Computed values

At the DFT (PBEsol) level, rhombohedral InGa2AlSb4 (space group R3m, No. 160) (-2% uniaxial strain parallel to [11-20]) shows a strain energy of 2.778 meV/atom and a longitudinal stress in uniaxial tension (+) or compression (−) of -1.477 GPa.
At the PET-OMat-S (machine-learned potential) level, Ti2InC MAX phase (under biaxial strain of +1% in the (0001) plane) shows a strain energy of 2.884 meV/atom and an average in-plane normal stress (+ tensile, − compressive) of 3.010 GPa.